Computed values

r²SCAN+U run on CuB4O7 (Cmcm) finished: unit cell volume = 357.6 Å³, number of atoms in the cell = 48